Computed values

| Crystal | Symmetry | Functional | Volume per atom [Å³/atom] |
|---|---|---|---|
| B20 RuGe | P213 | PET-MAD-S 1.6 (machine-learned potential) | 14.4 |